Simulation summary

Crystal	Symmetry	Case	Theory	Result
monolayer Bi2Te3 contacted by RhTe2	-	-	r2SCAN+rVV10	unrelaxed work of separation W_sep 0.320 J/m^2; monolayer–substrate separation 3.271 angstrom; contact work function 5.200 eV
Sr4SnO6	R-3c	-	r2SCAN	CBM effective mass 0.37 mₑ
KLiCeBr6	#163	-	r2SCAN+rVV10	Vzz at the K nucleus -0.20 ×10²¹ V/m²; EFG asymmetry parameter η at the K site 0.00; unsigned quadrupole coupling constant (QCC) of K 0.292 MHz; highest pure quadrupole resonance frequency of potassium 0.146 MHz; Vzz at the Li nucleus -0.009 ×10²¹ V/m²; EFG asymmetry parameter η at the Li site 0.00
Sr5CaO6	#12	neutral strontium vacancy, site 4g at 0 0.33 0, Sr-rich	r2SCAN	unrelaxed defect formation energy 9.13 eV; change in net magnetisation 1.9 Bohr magnetons